Computed values

| compound | space group | system | method | result |
|---|---|---|---|---|
| Pb (001) deposited on rutile-type GeO₂ (101) | - | - | r2SCAN+rVV10 | spacing 1.96 Å |
| Ac(SH)S | P21/c | - | r2SCAN+rVV10 | nearest neighbours (H–S) 1.35 Å; nearest neighbours (Ac–S) 2.92 Å |
| orthorhombic perovskite strontium hafnate | Pnma, no. 62 | Nb atom occupying a Hf lattice site | DD-RSH-CAM | zero phonon line (hole capture at charge 0) 4.83 eV; relaxation energy (hole capture at charge 0) 1.12 eV; mean phonon energy (hole capture at charge 0) 86 meV; lower bound on the Huang Rhys factor (hole capture at charge 0) 13.1; classical barrier to nonradiative capture (hole capture at charge 0) 3.06 eV; emission peak if radiative (hole capture at charge 0) 3.71 eV |
| hexagonal EuGaSn | P6₃/mmc, no. 194 | - | r2SCAN | colour CIELAB (L*) 78; colour CIELAB (a*) 0.00; colour CIELAB (b*) 1; colour CIELAB (C*) 1 |
| monoclinic YScSe₃ | C2/m, no. 12 | Zr atom occupying a Sc lattice site, 2a (0, 0, 0) | r2SCAN+rVV10 with HSE06 band edges | transition level above valence band (+1/0) 1.26 eV; transition level below conduction band (+1/0) 0.18 eV |
| Ca2MnTcN4 | Pmmn | - | r2SCAN | energy above hull 29 meV/atom; cohesive energy 4.89 eV/atom; density 4.28 g/cm³ |
| tetragonal BaIn₂Sn₂ | I4/mmm, no. 139 | - | r2SCAN | nearest neighbours (In–In) 2.82 Å; nearest neighbours (In–Sn) 2.99 Å; nearest neighbours (Ba–Sn) 3.85 Å |
| tetragonal TiIrAl₅ | P4/mmm, no. 123 | - | HSE06 | lowest optical phonon at the zone centre (negative if imaginary) 140.0 cm⁻¹ |
| Fe3InSn5 | P6/mmm | - | r2SCAN | plasma frequency 4.25 eV; rms Fermi velocity 6.51 ×10⁵ m/s; resistivity times mean free path 20.2 ×10⁻¹⁶ Ω m²; lowest plasma frequency 4.07 eV; highest plasma frequency 4.33 eV; resistivity times mean free path along best axis 18.4 ×10⁻¹⁶ Ω m² |
| cubic K₂SiCl₆ | Fm-3m, no. 225 | - | r2SCAN+rVV10 | mean Bader basin volume (K) 20.5 Å³; mean Bader basin volume (Si) 4.3 Å³; mean Bader basin volume (Cl) 28.5 Å³ |
| monoclinic CaClI | C2/m, no. 12 | - | PBEsol+D3 | lowest optical phonon at the zone centre (negative if imaginary) 37.17 cm⁻¹ |
| trigonal SrMg₂S₃ | P-3m1, no. 164 | S self-interstitial, in the growth regime where the defect forms most readily | r2SCAN with HSE06 band edges | formation energy with Fermi level in mid gap 0.95 eV |